{"compound": "Ge2SeTe", "space_group": "R3m", "method": "r²SCANh", "cell volume V (hexagonal axes, 12 atoms) [Å³]": 313.1}
{"compound": "Cl6CrMnNa", "space_group": "P-31c", "method": "PBE", "cell volume V [Å³]": 398.0, "number of formula units Z": 2}